compound  space group  theory  unscreened plasma frequency [eV]  square root of the mean-square Fermi velocity [×10⁵ m/s]  ρ_0λ product [×10⁻¹⁶ Ω m²]  smallest intraband plasma frequency [eV]  largest principal plasma frequency [eV]  ρλ along the most favorable axis [×10⁻¹⁶ Ω m²]
RhCu2Zn3  Cmmm  r2SCAN  5.74  7.01  11.8  5.26  6.44  9.75
Co2Re5P12  Pnnm  r2SCAN  1.12  1.61  68.2  0.86  1.41  42.8